DFT results

## Mg15Sb in P-6m2
r2SCAN results
field gradient Vzz (Sb): 5.80 ×10²¹ V/m²
field gradient's asymmetry (Sb): 0.00
quadrupole coupling size (Sb): 76.2 MHz
highest NQR line (Sb): 22.8 MHz

## Bi₁₀Te₃(0001) in R3̄m, terminated by Bi over Bi, Bi, Bi, Bi, Bi and Bi
r²SCAN+rVV10 results
work function: 4.1 eV

## Ga₄Pd₃Y in P4/mmm
r2SCAN results
field gradient Vzz (Y): 7.42 ×10²¹ V/m²
field gradient's asymmetry (Y): 0.00
field gradient Vzz (Ga): -1.45 ×10²¹ V/m²
field gradient's asymmetry (Ga): 0.16
quadrupole coupling size (Ga): 6.01 MHz
highest NQR line (Ga): 3.02 MHz

## B₄La₂O₉ in P1̄
r2SCAN results
gap slope with pressure: 49.2 meV/GPa
calculated gap slope with log volume: -6.76 eV
calculated least direct gap slope with log volume: -6.60 eV
hydrostatic bulk modulus: 137 GPa